Q: What does r2SCAN+U and HSE06 give for NbCrMnO6 (#102)?
A: The longitudinal e_max is 0.39 C/m2, the maximum longitudinal piezoelectric coefficient d_33* is 1.6 pC/N, the maximum shear piezoelectric charge constant is 3.9 pC/N, the hydrostatic piezoelectric strain coefficient (magnitude) is 0.3 pC/N, the maximum longitudinal piezoelectric voltage coefficient g_33* is 7.2 mV m/N and the highest thickness coupling coefficient k_t² is 0.2 %.

Q: What does r²SCAN give for Pd7CuS8 (#10)?
A: The total magnetic moment per atom is 0.00 μ_B/atom.

Q: What does r2SCAN+rVV10 give for CdAg2SiSe3S (#8)?
A: The heat of formation is -0.44 eV per atom.

Task: estimate the r2SCAN+rVV10 result for EuGeS3 (#2).
Answer: C45 -2.2 GPa, C46 -1.1 GPa and C56 -3.8 GPa

Task: estimate the r²SCAN result for a (0001)-oriented surface of AlGa2Rh4Y (#166) (half a layer of Y termination above Rh).
Answer: Y surface-atom displacement along the outward normal, referenced to the slab center -0.16 Å

Task: estimate the r2SCAN+rVV10 result for Fm-3m MnSe (100) on top of I4/mmm Ca2ZnN2 (001).
Answer: ideal work of separation (W_sep) 0.972 J m-2, shortest distance across the interface 1.93 Å and interface dipole Δ 1.55 eV

Q: What does MACE-MPA-0 (machine-learned potential) give for Cd2MgTe3 (#9) (+0.5% uniaxial strain parallel to [010])?
A: The volume is 36.1 Å3/atom.

Task: estimate the r²SCAN result for Ti4SbAs2P (P-3m1).
Answer: shear modulus G 66.6 GPa, Young's modulus 167 GPa, Poisson's coefficient ν 0.25, density 5.71 g/cm³, K 111 GPa and elastic anisotropy (universal index) 0.86

Task: estimate the r2SCAN shifted to the HSE06 gap+SOC result for U3PbCs4O12 (#229).
Answer: photon energy at which the direct absorption coefficient reaches 10 μm⁻¹ 3.94 eV, α_dir(589 nm) 0.00 per μm and ideal solar conversion efficiency of a 0.5 micron thick PV cell without phonon-assisted absorption 1.5 %

Task: estimate the r²SCAN result for PtAgSb (F-43m).
Answer: reflection dip wavelength λ_dip 490 nm and reflectance at the dip minimum 27 %

Task: estimate the r2SCAN+rVV10 with HSE06 band edges result for the P63/mmc Na3Sb (10-10)/Pnma SrCaSi (001) heterointerface.
Answer: VBM of the film relative to the substrate -0.74 eV and CBM of the film relative to the substrate -0.70 eV

Task: estimate the PET-MAD-S 1.6 (machine-learned potential) result for Nb2GeAs3 (#115).
Answer: C44 57.54 GPa, Poisson's ratio ν_H in the Hill approximation 0.256, longitudinal sound velocity v_l (polycrystalline) 5.079 km s⁻¹, S-wave velocity of the polycrystalline material 2.910 km s⁻¹ and Debye temperature from elastic constants 371.6 K

Q: What does r²SCAN give for CoMgScY (#99)?
A: The volume-specific absorption cross-section σ_abs/V of a small sphere in H₂O (400–700 nm) is 19 μm²/μm³ and the volume-specific absorption cross-section σ_abs/V of a small sphere in H₂O (700–1350 nm) is 6.9 μm²/μm³.

Task: estimate the r²SCAN result for Pa2BiAcO8 (#47).
Answer: minimum Pa–O interatomic distance 2.31 Å, minimum Bi–O interatomic distance 2.45 Å and minimum Ac–O interatomic distance 2.51 Å

Task: estimate the r²SCAN result for Ir6HfSc5 (#71).
Answer: plasma energy ħω_p 5.09 eV, root mean square (RMS) electron velocity on the Fermi surface 5.78 ×10⁵ m/s, figure of merit ρ_0λ 12.2 ×10⁻¹⁶ Ω m², lowest free-carrier plasma energy 2.92 eV, maximum Drude plasma frequency 5.92 eV and ρ × λ (best axis) 8.95 ×10⁻¹⁶ Ω m²

Task: estimate the r2SCAN+SOC result for C5H3AgO3 (#14).
Answer: spin splitting of the valence band 0.00 meV, valence-band spin-splitting coefficient α 0.00 eV Å, conduction-electron spin splitting 0.00 meV and SOC-induced spin-splitting parameter α (conduction band) 0.00 eV Å